{"compound": "amorphous Si₀.₆₉P₀.₁₇Ca₀.₁₄Ox", "method": "r2SCAN+rVV10", "remark": "a learned potential made the glass; this method failed its lab check; its conductivities tend to be low", "Allen-Feldman thermal conductivity at 300 K [W/(m K)]": 0.827, "thermal diffusivity at 300 K [mm²/s]": 0.462}